Simulation summary

crystal; symmetry; method; result
Mn4CuAl5; P4/mmm; r²SCAN; "shortest Cu–Al bond length 2.58 Å; shortest Mn–Al bond length 2.64 Å"
Ta2Co2AlSb; I-42d; r²SCAN; "dimensionless Fröhlich hole–phonon coupling constant 0.288; h⁺ polaron binding energy 11 meV; h⁺ polaron eff. mass 0.77 m_e; average LO phonon energy 40 meV"
NaHgBr3; P-1; r2SCAN+rVV10; conduction-band effective mass 0.41 m_e
K3Hg2Cl7; I4/mmm; r2SCAN+rVV10; energy offset between the first and second valence bands 0.00 eV